DFT results

| formula | symmetry | functional | result |
|---|---|---|---|
| NiIr | I4$_1$/amd, tetragonal | DFT-r2SCAN | elastic constant (C11) 405 GPa; elastic constant (C12) 235 GPa; elastic constant (C13) 224 GPa; elastic constant (C33) 489 GPa; elastic constant (C44) 178 GPa; elastic constant (C66) 190 GPa |
| Ti$_6$CP$_2$ | C2/m, monoclinic | DFT-r2SCAN | elastic constant (C46) -16.9 GPa |
| Sc4PtCu3 | R-3m | DFT-r2SCAN | elastic constant (C11) 171 GPa; elastic constant (C12) 79.4 GPa; elastic constant (C13) 73.8 GPa; elastic constant (C33) 175 GPa; elastic constant (C44) 41.0 GPa; elastic constant (C14) -7.5 GPa |
| AgMgVO$_4$ | I$\bar{4}$, tetragonal | DFT-r2SCAN | elastic constant (C16) 0.9 GPa |